Computed values

Compound	Symmetry	Functional	Result
monoclinic U2ScBa3O9	Cm	r2SCAN+U shifted to the HSE06 gap	n_b(589 nm) 2.19; RI at 589 nm (41° from the c axis) 2.24; index of refraction at 589 nm along a principal axis tilted 41° from a 2.30
triclinic Pu3SrRb2O12	P-1	r2SCAN shifted to the HSE06 gap	index of refraction at 589 nm along a principal axis tilted 25° from a 2.09; n(589 nm) at 42° from the b axis 2.22; RI at 589 nm (47° from the c axis) 2.25
monoclinic Ni2Na2B12O21	C2/c	r2SCAN+U shifted to the HSE06 gap	index of refraction at 589 nm along a principal axis tilted 4° from a 1.59; n_b(589 nm) 1.61; n (λ = 589 nm, E nearly ⊥ ab) 1.64
rhombohedral Ac6TeO12	R-3	r2SCAN shifted to the HSE06 gap	real part of the refractive index at 589 nm with the electric field perpendicular to c 1.96; refractive index along the c axis at 589 nm 1.97